Ca₂Ti₃O₈ in C2/m, no. 12
functional: SevenNet-l3i5+D3(BJ) (machine-learned potential)
conventional cell volume: 320.7 Å³
number of formula units Z: 2
volume per atom: 12.33 Å³